Simulation summary

We ran r2SCAN+rVV10 on tetragonal RbPo$_2$ (space group I4/mmm, No. 139) and found that its crystallographic density D$_x$ is 6.32 g/cm³, its cohesive energy per atom is 2.51 eV atom⁻¹ and its density of states at the Fermi energy is 0.331 per eV per atom. When tetragonal Au$_2$ReBr$_6$ (space group I4/m, No. 87) is calculated with r2SCAN+rVV10, the crystallographic density D$_x$ is 6.48 g/cm³, the formation energy with respect to competing phases is 116 meV per atom and the cohesive energy per atom is 2.88 eV atom⁻¹. We ran DFT (PBEsol) on orthorhombic Cr$_2$B$_3$ (space group Cmcm, No. 63) and found that its crystallographic density D$_x$ is 5.93 g/cm³ and its density of states at the Fermi energy is 0.65 per eV per atom. Experiment gives Cr2B3 (Cmcm) a density of 5.6 g/cm³ (theoretical density). When Hg2Ge2O5 (space group C2) is calculated with r2SCAN meta-GGA, the crystallographic density D$_x$ is 6.66 g/cm³, the formation energy with respect to competing phases is 56 meV per atom and the cohesive energy per atom is 3.80 eV atom⁻¹.